Zn3CdTe4 (space group #38) by PBEsol+D3 -> cell volume 495.8 Å³, number of formula units Z 2
ilmenite-type TiSnO3 by r2SCAN+rVV10 -> cell volume (hexagonal axes) 455.7 Å³, number of formula units Z 6, volume per atom 15.19 Å³
Li6AgPdGa4Al6 (space group #189) by BEEF-vdW -> cell volume (18 atoms) 289.3 Å³, volume per atom 16.07 Å³
CaNiO (space group #131) by optB86b-vdW -> cell volume (Z = 2) 86.40 Å³
Ti3InO (space group #221) by DFT (r2SCAN) -> cell volume (Z = 1) 74.15 Å³, volume per atom 14.83 Å³
YRhTe (space group #216) by SCAN+rVV10 -> cell volume 268.2 Å³, number of formula units Z 4
Ba7(O2)8 (space group #139) by r2SCAN+rVV10 -> cell volume 786.6 Å³, number of formula units Z 2, volume per atom 17.10 Å³
SnSi9 (space group #160) by HSEsol -> cell volume (hexagonal axes) 632.4 Å³, number of formula units Z 3
LiSr23Zr4O32 (space group Cm) by PBE0 -> cell volume (120 atoms) 2070 Å³
V2AlC MAX phase (space group #194) by BLYP -> cell volume 99.77 Å³, number of atoms in the cell 8, volume per atom 12.47 Å³
K2Mg(CO3)2 (space group #166) by rev-vdW-DF2 -> cell volume (hexagonal axes) 397.7 Å³, number of formula units Z 3, volume per atom 12.05 Å³
NbPd2Al (space group #123) by DFT (LDA) -> cell volume (Z = 1) 58.14 Å³
MgCd3Zn2Te6 (space group #156) by BLYP -> cell volume 432.4 Å³, number of atoms in the cell 12, volume per atom 36.04 Å³
AgSbSiO5 (space group #15) by DFT (r2SCAN) -> cell volume 389.4 Å³, number of atoms in the cell 32, volume per atom 12.17 Å³
CaHgOCl2 (space group #12) by r2SCAN+rVV10 -> cell volume (Z = 4) 443.2 Å³
Hf2Ge2H (space group #38) by DFT (r2SCAN) -> cell volume 149.3 Å³, number of formula units Z 2, volume per atom 14.93 Å³